First-principles data

Formula	Space group	Case	Method	Result
VNi5Ga4	P4/mmm, No. 123	-	r2SCAN+SOC	spin contribution to the magnetization 0.21 T
MoVTe4	P-6m2, No. 187	uniaxial ε_[1-100] = -4.5%, ε⊥ = 0	rVV10	largest local magnetic moment (spin contribution) 0.973 μB; strain energy Es 18.24 meV atom⁻¹; uniaxial tensile stress (negative in compression) -4.950 GPa
Sc4Ru2PdGa	R-3m, No. 166	-	r2SCAN meta-GGA	average QTAIM atomic volume of Sc 10.5 Å3; average QTAIM atomic volume of Ru 25.4 Å3; average QTAIM atomic volume of Pd 23.1 Å3; average QTAIM atomic volume of Ga 21.1 Å3
ScNb3B8(20-21) slab	P6/mmm, No. 191	-	r2SCAN meta-GGA	surface energy per unit area 2.32 J m-2
La2FeCo2	Immm, No. 71	-	r2SCAN meta-GGA	DOS at EF 0.80 per eV per atom
Sn5Se4	P21/c	119Sn Mössbauer spectrum	r2SCAN+rVV10	⟨δ⟩ relative to CaSnO3 or SnO2 2.90 mm/s
Y2CrZnC	P4/mmm	-	r2SCAN meta-GGA	ωp 2.94 eV; root-mean-square Fermi velocity 4.66 ×10⁵ m/s; ρ0λ product 27.6 ×10⁻¹⁶ Ω m²; plasma frequency along the direction where it is lowest 2.72 eV; maximum plasma frequency 3.35 eV; ρλ along the most favorable axis 21.5 ×10⁻¹⁶ Ω m²
LaGdOs2P2O2	P4mm	-	r2SCAN meta-GGA	ωp 2.75 eV; root-mean-square Fermi velocity 5.08 ×10⁵ m/s; ρ0λ product 35.2 ×10⁻¹⁶ Ω m²; plasma frequency along the direction where it is lowest 0.33 eV; maximum plasma frequency 3.36 eV; ρλ along the most favorable axis 23.6 ×10⁻¹⁶ Ω m²
ordered Ga0.5Al1.5O3(101) slab	P-1, No. 2	GaAl-terminated, with 2 O beneath, from the bulk band edges	r2SCAN meta-GGA	surface ionization potential 8.22 eV
KGd2CuS4	Cmcm, No. 63	-	r2SCAN meta-GGA	a-axis hole mass mh,a 0.50 m_e; effective mass of holes in the c direction 1.8 m_e; hole effective mass along the b axis 8.3 m_e
CaZr2Ir2	I4/mmm	-3% biaxial strain in the (001) plane	LAK	density of states within about 0.2 eV of the Fermi energy 0.642 states/eV per atom; strain energy Es 22.26 meV atom⁻¹; average in-plane stress (tensile positive) -5.355 GPa
La8Ge5S	I-4, No. 82	-	r2SCAN meta-GGA	Vzz(S) 2.59 ×10²¹ V/m²; S quadrupolar asymmetry parameter ηQ 0.00; magnitude of e²qQ/h at the S site 4.35 MHz; frequency of the uppermost S NQR line 2.17 MHz
Ba2FeS3	Pnma, No. 62	300 K	r2SCAN+rVV10	50% quantile of the κL-weighted phonon frequency distribution for a 100 nm grain size 52 cm-1; 90% quantile of the κL-weighted phonon frequency distribution for a 100 nm grain size 111 cm-1
Y6RhS4	Cmcm, No. 63	-	r2SCAN meta-GGA	per-atom electron population of the occupied Y(4d) states 2.1; EF-referenced center of mass of the occupied Y 4d partial DOS -3.04 eV; per-atom electron population of the occupied Rh(4d) states 8.4; EF-referenced center of mass of the occupied Rh 4d partial DOS -2.36 eV; per-atom electron population of the occupied S(3p) states 4.6; EF-referenced center of mass of the occupied S 3p partial DOS -5.34 eV
SrIrCuZn	R3m, No. 160	ε_[1-100] = -1.5%, uniaxial	PET-MAD-S 1.6 (machine-learned potential)	frequency of the lowest Γ-point optical mode (negative values denote imaginary frequencies) 64.92 cm-1
Ca2Ir3CuGe4	P-4m2, No. 115	-	r2SCAN meta-GGA	per-atom electron population of the occupied Ge(4p) states 3.0; EF-referenced center of mass of the occupied Ge 4p partial DOS -3.91 eV